{"compound": "K3H2F", "space_group": "Immm", "method": "r2SCAN meta-GGA", "cell volume (12 atoms) [Å³]": 252.0}
{"compound": "Ti₂Mn₃Fe", "space_group": "P6₃/mmc", "method": "r2SCAN meta-GGA", "cell volume [Å³]": 158.0, "number of atoms in the cell": 12, "volume per atom [Å³]": 13.17}
{"compound": "CaHg2Cd2S5", "space_group": "Imm2", "method": "PET-OMAD-S (machine-learned potential)", "cell volume (Z = 2) [Å³]": 519.0, "volume per atom [Å³]": 25.95}
{"compound": "Y₃Sc₃SiSe₃S₂", "space_group": "P1", "method": "r2SCAN meta-GGA", "cell volume (12 atoms) [Å³]": 258.5}